{"compound": "orthorhombic TiSeF8", "space_group": "Immm, #71", "method": "r²SCAN+rVV10", "density [g/cm^3]": 3.64, "energy above the convex hull of competing phases [meV atom⁻¹]": 235, "cohesive energy of the solid [eV atom⁻¹]": 3.98}
{"compound": "amorphous Se-As-Si (36 at.% As and 8 at.% Si, balance Se)", "method": "a learned potential", "density [g/cm^3]": 3.945, "total atomic number density [atoms/nm³]": 32.349, "average coordination": 2.526}
{"compound": "monoclinic YMg15ScSi7O32", "space_group": "Cm, #8", "method": "r²SCAN0", "density [g/cm^3]": 3.70, "energy above the convex hull of competing phases [meV atom⁻¹]": 84}
{"compound": "rhombohedral La3Os", "space_group": "R-3c, #167", "method": "r2SCAN", "density [g/cm^3]": 7.09, "energy above the convex hull of competing phases [meV atom⁻¹]": 45, "cohesive energy of the solid [eV atom⁻¹]": 5.10, "DOS at EF [per eV per atom]": 0.81}
{"compound": "hexagonal VP", "space_group": "P63/mmc, #194", "measured": "VP (NiAs type, P63/mmc): density = 4.7 g/cm³ (298 K)", "method": "r²SCAN+rVV10", "density [g/cm^3]": 4.76, "cohesive energy of the solid [eV atom⁻¹]": 5.03, "DOS at EF [per eV per atom]": 0.569}
{"compound": "orthorhombic VMnCr", "space_group": "Cmme, #67", "system": "2 + 2 superlattice", "method": "r2SCAN", "density [g/cm^3]": 7.566, "average nearest-neighbor distance [Å]": 2.439, "unit-cell edge length a [Å]": 4.025, "lattice parameter b [Å]": 8.557, "length of lattice vector c [Å]": 8.048, "average distance from Cr to its 8 nearest neighbors [Å]": 2.464}
{"compound": "hexagonal Pd2Si3", "space_group": "P63/mmc, #194", "method": "r2SCAN", "density [g/cm^3]": 6.27}
{"compound": "tetragonal Nb4O5", "space_group": "P42/nmc, #137", "method": "r2SCAN", "density [g/cm^3]": 7.02, "energy above the convex hull of competing phases [meV atom⁻¹]": 14, "cohesive energy of the solid [eV atom⁻¹]": 6.85}
{"compound": "triclinic Cu3Al20Sb21", "space_group": "P1, #1", "method": "r2SCAN", "density [g/cm^3]": 4.40, "energy above the convex hull of competing phases [meV atom⁻¹]": 50, "cohesive energy of the solid [eV atom⁻¹]": 3.31}
{"compound": "cubic MoGe3P5", "space_group": "P23, #195", "method": "r²SCAN+rVV10", "density [g/cm^3]": 5.19, "energy above the convex hull of competing phases [meV atom⁻¹]": 90, "cohesive energy of the solid [eV atom⁻¹]": 4.13, "DOS at EF [per eV per atom]": 0.18}
{"compound": "orthorhombic Ni2Co3Ga", "space_group": "Cmmm, #65", "method": "PBEsol", "density [g/cm^3]": 9.213, "average nearest-neighbor distance [Å]": 2.425, "unit-cell edge length a [Å]": 3.455, "lattice parameter b [Å]": 10.49, "length of lattice vector c [Å]": 3.619, "mean bond length between the Ni site and its 8 nearest neighbours [Å]": 2.460}
{"compound": "triclinic LaGeO2(PO4)", "space_group": "P-1, #2", "method": "r²SCAN+rVV10", "density [g/cm^3]": 5.03, "energy above the convex hull of competing phases [meV atom⁻¹]": 119, "cohesive energy of the solid [eV atom⁻¹]": 5.96}
{"compound": "V2MoSe2S4", "space_group": "P3m1", "method": "r²SCAN+rVV10", "density [g/cm^3]": 4.64}
{"compound": "LaTa2NbN6", "space_group": "P21/c", "method": "r2SCAN", "density [g/cm^3]": 8.61, "energy above the convex hull of competing phases [meV atom⁻¹]": -4}
{"compound": "hexagonal Mn2Nb9S6", "space_group": "P-62m, #189", "method": "r²SCAN+rVV10", "density [g/cm^3]": 6.11, "energy above the convex hull of competing phases [meV atom⁻¹]": 46, "cohesive energy of the solid [eV atom⁻¹]": 5.89, "DOS at EF [per eV per atom]": 0.52}
{"compound": "tetragonal Sr4S3", "space_group": "P4/mmm, #123", "method": "r2SCAN", "density [g/cm^3]": 3.34, "energy above the convex hull of competing phases [meV atom⁻¹]": 5, "cohesive energy of the solid [eV atom⁻¹]": 4.40, "DOS at EF [per eV per atom]": 0.11}
{"compound": "orthorhombic Mn3GeC", "space_group": "Cmcm, #63", "method": "r2SCAN", "density [g/cm^3]": 7.01, "cohesive energy of the solid [eV atom⁻¹]": 4.39, "DOS at EF [per eV per atom]": 0.372}
{"compound": "Fe-Co-Al-Zr glass (28 at.% Co, 15 at.% Al and 12 at.% Zr, balance Fe)", "method": "r2SCAN", "remark": "a learned potential made the glass", "density [g/cm^3]": 7.11}
{"compound": "amorphous Ge-Se-Sb (37 at.% Se and 18 at.% Sb, balance Ge)", "method": "r²SCAN+rVV10", "remark": "a learned potential made the glass", "density [g/cm^3]": 5.13}
{"compound": "monoclinic ZrMoGa4", "space_group": "C2/m, #12", "method": "r2SCAN", "density [g/cm^3]": 7.89, "cohesive energy of the solid [eV atom⁻¹]": 4.09, "DOS at EF [per eV per atom]": 0.344}
{"compound": "amorphous silicon zirconium aluminum oxide (Zr/(Si+Zr+Al) = 0.25, Al/(Si+Zr+Al) = 0.09)", "method": "r²SCAN+rVV10", "remark": "a learned potential made the glass", "density [g/cm^3]": 3.055, "Young's modulus E [GPa]": 74.856, "average cation coordination number": 4.414, "average bond distance [Å]": 1.776, "energy of formation [eV atom⁻¹]": -3.120}
{"compound": "orthorhombic CaHfRu6B4", "space_group": "Pmmm, #47", "method": "r2SCAN", "density [g/cm^3]": 9.37, "energy above the convex hull of competing phases [meV atom⁻¹]": 65, "cohesive energy of the solid [eV atom⁻¹]": 6.33, "DOS at EF [per eV per atom]": 0.58}
{"compound": "WReB4", "space_group": "P-6m2", "method": "r2SCAN", "density [g/cm^3]": 12.31, "energy above the convex hull of competing phases [meV atom⁻¹]": 18, "cohesive energy of the solid [eV atom⁻¹]": 7.11, "DOS at EF [per eV per atom]": 0.26}
{"compound": "cubic CeIr3B", "space_group": "Pm-3m, #221", "method": "r2SCAN", "density [g/cm^3]": 15.79, "energy above the convex hull of competing phases [meV atom⁻¹]": 136, "cohesive energy of the solid [eV atom⁻¹]": 6.90}